Simulation summary

Crystal  Space group  Theory  Result
Ba2O6SbZn  R-3m, no. 166  r²SCAN  mean Bader basin volume (Ba) 22.9 Å³; mean Bader basin volume (Zn) 8.0 Å³; mean Bader basin volume (Sb) 8.8 Å³; mean Bader basin volume (O) 13.6 Å³
LaRu2Sn2Y  Cm, no. 8  r²SCAN  unscreened plasma energy of free electrons 1.82 eV; least unscreened plasma energy over polarisations 1.52 eV; lowest plasmon 13.69 eV; sunlight absorbed by an opaque piece 47 %; daylight through a 10 nm film 26 %; width of hyperbolic range 0.00 eV
F2O9Sr2Ti4  C2/m, no. 12  r²SCAN  mean Bader charge (Sr) 1.70 e; mean Bader charge (Ti) 2.34 e; mean Bader charge (O) -1.23 e; mean Bader charge (F) -0.85 e
Ca2CeHfN4  P2/m, no. 10  r2SCAN shifted to the HSE06 gap  computed onset above band gap 0.12 eV; onset of direct absorption at 10 per μm 2.40 eV; direct absorption at 589 nm 2.6 per μm; efficiency of an ideal solar cell 0.5 μm thick by direct absorption 23.0 %